Ac1 Mn2 O6 Sn1 (P1) by r²SCAN+U → effective mass of electrons 6.60 m₀
Ba1 La3 Ru1 (C2/m) by r2SCAN → Vzz at the Ba nucleus -2.58 ×10²¹ V/m², ηQ(Ba) 0.02, Ba NQCC (absolute value) 14.7 MHz, highest Ba NQR frequency 7.36 MHz, Vzz at the Ru nucleus 7.32 ×10²¹ V/m², ηQ(Ru) 0.85
Ag1 Pt5 Zn4 (P4/mmm) by r2SCAN → incompressibility 190 GPa
bixbyite scandium sesquioxide, H–Al complex (H_i–Al_Sc) by HSE06 (remark: Al_Sc–H_i(-1) is lower with its parts further apart) → total spin moment for q = -1 0 Bohr magnetons
hcp aluminium, dilute Si impurity by r2SCAN (remark: it replaces Al) → E_sol relative to the pure solute element 0.58 eV, volume difference relative to the pure host -2.5 Å³ per solute atom, maximum binding energy between the solute and a neighbouring vacancy 0.05 eV
As1 Au2 Ca2 P1 (P3m1), +3.6% shear strain between [0001] and [11-20] by PET-MAD-S 1.6 (machine-learned potential) (remark: doubtful; without LO-TO splitting) → highest phonon wavenumber at q = 0 (without LO–TO splitting) 218 cm-1
chalcopyrite copper thiogallate (I-42d), S-site vacancy (V_S), in the growth that favours it most by r²SCAN with HSE06 band edges → defect formation energy ΔHD,q (q = 0, EF = EV) 1.60 eV, defect formation energy ΔHD,q (q = -1, EF = EV) 3.27 eV, defect formation energy ΔHD,q (q = -2, EF = EV) 5.21 eV
PtAuO2 (P2/m) by vdW-DF2 → electronic DOS in a window of about ±0.2 eV centered on the Fermi energy 0.497 states/eV per atom, shear modulus (VRH average) 27.56 GPa, VRH Young's modulus 73.17 GPa, Poisson's ratio (Hill) 0.327, longitudinal wave speed cL in a polycrystal 3.126 km/s, aggregate shear-wave velocity VS 1.584 km/s
Ba1 O8 Os1 Sr2 (P2/m) by r2SCAN → effective mass of electrons 1.30 m₀
C12H22Br2MgN10O6 (P-1) by r²SCAN+rVV10 → mean Mg Bader volume 4.6 Å^3, mean C Bader volume 9.6 Å^3, mean O Bader volume 19.2 Å^3, mean N Bader volume 13.2 Å^3, mean H Bader volume 3.5 Å^3, mean Br Bader volume 43.4 Å^3
Rh3 Sc2 Zn2 (C2/m) by r2SCAN → real relative permittivity (n² − k²) at 633 nm -3.0, imaginary part of the dielectric function at 633 nm 18
MgPdSn2 (Cmcm) by r2SCAN → maximum ρλ over the transport axes 17.7 ×10⁻¹⁶ Ω m²
K(110) on MoSi-ended Mo3Si(001) (A15 structure) by r²SCAN+rVV10 → reversible work per unit area to separate the interface into two free surfaces 1.26 J/m², interfacial work of adhesion (bounded above by 2γ of the metal) 0.26 J/m², equilibrium contact angle 0 °, interlayer distance at the interface 2.68 Å
I4 Mn1 Sn1 (C2/m) by r²SCAN+U+rVV10 → hole effective mass mh* at 13° from the (001) normal 0.38 m₀, effective hole mass parallel to b 1.0 m₀, hole mass 13° off the a-axis 1.1 m₀
Hf1 S2 Sn1 (R-3m), 119Sn Mössbauer parameters by r2SCAN → tin isomer shift referenced to SnO2 or CaSnO3 3.22 mm/s, tin quadrupole splitting Δ -1.60 mm/s, Vzz at the Sn nucleus 19.3 ×10²¹ V/m², ηQ(Sn) 0.00
Fe1 Hf1 Ni6 (P4/mmm), -1% uniaxial strain along [001] by PBEsol+SOC → magnetic moment 0.57 Bohr magnetons per atom